First-principles data

| Crystal | Space group | Functional | Result |
|---|---|---|---|
| HfNiAuAl | P-3m1, No. 164 | r2SCAN | unit cell volume (Z = 2) 129.9 Å³ |
| K2Ag2Cd2SeS3 | P1, No. 1 | PBEsol | unit cell volume 261.2 Å³; number of formula units Z 1 |
| Ag2Nb8O21 | C2/m | r2SCAN | unit cell volume (Z = 2) 703.6 Å³ |
| BaRhPO6 | P312, No. 149 | HISS | unit cell volume 117.8 Å³; number of atoms in the cell 9 |